First-principles data

r2SCAN gives KAgRu2O8 in C2/m a hull distance of 32 meV atom⁻¹, an E_coh of 4.17 eV atom⁻¹, a N(E_F) of 0.19 per eV per atom, a bare Sommerfeld coefficient of 5.4 mJ/(mol K²) and a crystallographic density D_x of 4.26 g/cc.

r2SCAN gives CaAg3Al in P63/mmc a hull distance of 91 meV atom⁻¹, an E_coh of 3.02 eV atom⁻¹, a N(E_F) of 0.41 per eV per atom, a bare Sommerfeld coefficient of 4.80 mJ/(mol K²) and a crystallographic density D_x of 6.19 g/cc.

r2SCAN gives CaMg6Ni6 in Immm a hull distance of 56 meV atom⁻¹, an E_coh of 3.19 eV atom⁻¹, a N(E_F) of 0.57 per eV per atom, a bare Sommerfeld coefficient of 17.6 mJ/(mol K²) and a crystallographic density D_x of 4.48 g/cc.

r²SCAN+rVV10 gives CoTiSe4 (cobalt titanium selenide) in P2/m, monoclinic a hull distance of 94 meV atom⁻¹, an E_coh of 4.19 eV atom⁻¹, a N(E_F) of 0.46 per eV per atom, a bare Sommerfeld coefficient of 6.48 mJ/(mol K²) and a crystallographic density D_x of 5.74 g/cc.

r²SCAN+rVV10 predicts that Ca3In5Br12 (calcium indium bromide) in P-62m, hexagonal has a hull distance of 41 meV atom⁻¹, an E_coh of 3.31 eV atom⁻¹, a N(E_F) of 0.19 per eV per atom, a bare Sommerfeld coefficient of 9.0 mJ/(mol K²) and a crystallographic density D_x of 4.37 g/cc.

r2SCAN gives the Pd-Cu-Zn compound Pd6Cu2Zn in Fmmm, orthorhombic a hull distance of 6 meV atom⁻¹, an E_coh of 3.98 eV atom⁻¹, a N(E_F) of 0.58 per eV per atom, a bare Sommerfeld coefficient of 12.33 mJ/(mol K²) and a crystallographic density D_x of 10.99 g/cc.

r2SCAN predicts that the Ba-Au-In-Al compound Ba2Au3InAl4 in P-4m2, tetragonal has a hull distance of 54 meV atom⁻¹, an E_coh of 3.69 eV atom⁻¹, a N(E_F) of 0.48 per eV per atom, a bare Sommerfeld coefficient of 11.4 mJ/(mol K²), a crystallographic density D_x of 7.73 g/cc and a formation energy with SOC of -0.604 eV atom⁻¹.

r²SCAN+rVV10 gives NiPd2Te6 (nickel palladium telluride) in P-31m, trigonal a hull distance of 3 meV atom⁻¹, an E_coh of 3.51 eV atom⁻¹, a N(E_F) of 0.45 per eV per atom, a bare Sommerfeld coefficient of 9.63 mJ/(mol K²), a crystallographic density D_x of 8.00 g/cc and a formation energy with SOC of -0.308 eV atom⁻¹.

r2SCAN predicts that Rh3S4 (rhodium sulfide) in Fd-3m, cubic has a hull distance of 72 meV atom⁻¹, an E_coh of 4.57 eV atom⁻¹, a N(E_F) of 0.34 per eV per atom, a bare Sommerfeld coefficient of 5.60 mJ/(mol K²) and a crystallographic density D_x of 6.15 g/cc.

r2SCAN predicts that the Ca-Ag-Zn compound CaAgZn10 in Pmmm, orthorhombic has a hull distance of 105 meV atom⁻¹, an E_coh of 1.73 eV atom⁻¹, a N(E_F) of 0.31 per eV per atom, a bare Sommerfeld coefficient of 8.8 mJ/(mol K²) and a crystallographic density D_x of 6.78 g/cc.

r2SCAN predicts that Y8P3NS3 in R-3m, rhombohedral has a hull distance of 78 meV atom⁻¹, an E_coh of 5.68 eV atom⁻¹, a N(E_F) of 0.49 per eV per atom, a bare Sommerfeld coefficient of 17.2 mJ/(mol K²) and a crystallographic density D_x of 4.52 g/cc.

r²SCAN+rVV10 predicts that Cu3P2S8 in P-3m1, trigonal has a hull distance of 64 meV atom⁻¹, an E_coh of 3.62 eV atom⁻¹, a N(E_F) of 0.04 per eV per atom, a bare Sommerfeld coefficient of 1.2 mJ/(mol K²) and a crystallographic density D_x of 3.11 g/cc.

r2SCAN predicts that Ba2Au6ZnSi (barium gold zinc silicide) in Fm-3m, cubic has a hull distance of 106 meV atom⁻¹, an E_coh of 3.58 eV atom⁻¹, a N(E_F) of 0.26 per eV per atom, a bare Sommerfeld coefficient of 6.2 mJ/(mol K²), a crystallographic density D_x of 10.53 g/cc and a formation energy with SOC of -0.486 eV atom⁻¹.

r2SCAN gives the Yb-Ru-Al compound YbRu2Al10 in Cmcm, orthorhombic a hull distance of 0.0 meV atom⁻¹, an E_coh of 4.42 eV atom⁻¹, a N(E_F) of 0.40 per eV per atom, a bare Sommerfeld coefficient of 12.2 mJ/(mol K²), a crystallographic density D_x of 5.14 g/cc and a formation energy with SOC of -0.536 eV atom⁻¹.

r2SCAN gives LaBi2O4Se in P4/mmm a hull distance of 80 meV atom⁻¹, an E_coh of 4.64 eV atom⁻¹, a N(E_F) of 0.18 per eV per atom, a bare Sommerfeld coefficient of 3.36 mJ/(mol K²), a crystallographic density D_x of 7.90 g/cc and a formation energy with SOC of -1.739 eV atom⁻¹.

r2SCAN gives the Hf-Mn-Pt compound HfMn3Pt12 in P4/mmm, tetragonal a hull distance of 4 meV atom⁻¹, an E_coh of 5.94 eV atom⁻¹, a N(E_F) of 0.69 per eV per atom, a bare Sommerfeld coefficient of 25.9 mJ/(mol K²), a crystallographic density D_x of 18.27 g/cc and a formation energy with SOC of -0.652 eV atom⁻¹.

r2SCAN predicts that Ba3LaSn2O9 (barium lanthanum tin oxide) in P-3m1, trigonal has a hull distance of 93 meV atom⁻¹, an E_coh of 5.38 eV atom⁻¹, a N(E_F) of 0.51 per eV per atom, a bare Sommerfeld coefficient of 18.0 mJ/(mol K²), a crystallographic density D_x of 6.49 g/cc and a formation energy with SOC of -2.574 eV atom⁻¹.

r2SCAN gives the Sc-Zr-Zn compound Sc3ZrZn8 in P3m1, trigonal a hull distance of 26 meV atom⁻¹, an E_coh of 2.84 eV atom⁻¹, a N(E_F) of 0.57 per eV per atom, a bare Sommerfeld coefficient of 16.0 mJ/(mol K²) and a crystallographic density D_x of 6.26 g/cc.

r2SCAN predicts that the Nb-Pd-Cu compound NbPdCu2 in Pmmn, orthorhombic has a hull distance of 75 meV atom⁻¹, an E_coh of 4.68 eV atom⁻¹, a N(E_F) of 0.55 per eV per atom, a bare Sommerfeld coefficient of 5.16 mJ/(mol K²) and a crystallographic density D_x of 9.73 g/cc.

r2SCAN gives ordered TiGe1.5Si0.5 in C2221, orthorhombic a hull distance of 77 meV atom⁻¹, an E_coh of 4.69 eV atom⁻¹, a N(E_F) of 0.35 per eV per atom, a bare Sommerfeld coefficient of 2.49 mJ/(mol K²) and a crystallographic density D_x of 6.16 g/cc.

r2SCAN predicts that PtGe4 (platinum germanide) in Ccce, orthorhombic has a hull distance of 163 meV atom⁻¹, an E_coh of 4.28 eV atom⁻¹, a N(E_F) of 0.16 per eV per atom, a bare Sommerfeld coefficient of 1.90 mJ/(mol K²), a crystallographic density D_x of 9.07 g/cc and a formation energy with SOC of -0.037 eV atom⁻¹.

r²SCAN+U predicts that CuNiInF6 (copper nickel indium fluoride) in P-31c, trigonal has a hull distance of 136 meV atom⁻¹, a N(E_F) of 0.13 per eV per atom, a bare Sommerfeld coefficient of 2.79 mJ/(mol K²) and a crystallographic density D_x of 5.11 g/cc.

r2SCAN predicts that Ir2YLaP2O2 in P4mm, tetragonal has a hull distance of 30 meV atom⁻¹, an E_coh of 6.51 eV atom⁻¹, a N(E_F) of 0.24 per eV per atom, a bare Sommerfeld coefficient of 4.56 mJ/(mol K²), a crystallographic density D_x of 8.90 g/cc and a formation energy with SOC of -2.155 eV atom⁻¹.

r²SCAN+rVV10 gives Sr3SnN in P63/mmc a hull distance of 25 meV atom⁻¹, an E_coh of 3.62 eV atom⁻¹, a N(E_F) of 0.59 per eV per atom, a bare Sommerfeld coefficient of 6.95 mJ/(mol K²), a crystallographic density D_x of 4.50 g/cc and a formation energy with SOC of -0.806 eV atom⁻¹.

r2SCAN gives the Pd-Be compound Pd3Be in Cmcm, orthorhombic a hull distance of 5 meV atom⁻¹, an E_coh of 4.41 eV atom⁻¹, a N(E_F) of 0.30 per eV per atom, a bare Sommerfeld coefficient of 2.88 mJ/(mol K²) and a crystallographic density D_x of 10.43 g/cc.

r2SCAN predicts that Pr2Al3Ge4 (praseodymium aluminum germanide) in Cmce, orthorhombic has a hull distance of 58 meV atom⁻¹, a N(E_F) of 0.24 per eV per atom, a bare Sommerfeld coefficient of 5.04 mJ/(mol K²) and a crystallographic density D_x of 5.90 g/cc.

r2SCAN predicts that the Mg-Pd-Pt compound Mg8Pd2Pt in Immm, orthorhombic has a hull distance of 32 meV atom⁻¹, an E_coh of 3.00 eV atom⁻¹, a N(E_F) of 0.28 per eV per atom, a bare Sommerfeld coefficient of 7.4 mJ/(mol K²), a crystallographic density D_x of 4.98 g/cc and a formation energy with SOC of -0.483 eV atom⁻¹.

r²SCAN+rVV10 predicts that Tl2PbS2 in P-3m1 has a hull distance of 6 meV atom⁻¹, an E_coh of 3.31 eV atom⁻¹, a N(E_F) of 0.008 per eV per atom, a bare Sommerfeld coefficient of 0.095 mJ/(mol K²), a crystallographic density D_x of 7.90 g/cc and a formation energy with SOC of -0.423 eV atom⁻¹.

r2SCAN predicts that La3PtN (lanthanum platinum nitride) in Pnma, orthorhombic has a hull distance of 0.0 meV atom⁻¹, an E_coh of 5.63 eV atom⁻¹, a N(E_F) of 0.84 per eV per atom, a bare Sommerfeld coefficient of 9.90 mJ/(mol K²), a crystallographic density D_x of 8.40 g/cc and a formation energy with SOC of -1.170 eV atom⁻¹.

r2SCAN predicts that La2AlSi (lanthanum aluminum silicide) in Pmc21, orthorhombic has a hull distance of 6 meV atom⁻¹, an E_coh of 4.69 eV atom⁻¹, a N(E_F) of 0.45 per eV per atom, a bare Sommerfeld coefficient of 4.24 mJ/(mol K²) and a crystallographic density D_x of 4.98 g/cc.

r2SCAN predicts that the Zr-Cr-Al compound ZrCrAl5 in P4/mmm, tetragonal has a hull distance of 122 meV atom⁻¹, an E_coh of 4.15 eV atom⁻¹, a N(E_F) of 0.36 per eV per atom, a bare Sommerfeld coefficient of 5.95 mJ/(mol K²) and a crystallographic density D_x of 3.84 g/cc.

r2SCAN gives LaZn4Si3 in P4/mmm a hull distance of 69 meV atom⁻¹, an E_coh of 3.25 eV atom⁻¹, a N(E_F) of 0.21 per eV per atom, a bare Sommerfeld coefficient of 3.92 mJ/(mol K²) and a crystallographic density D_x of 5.62 g/cc.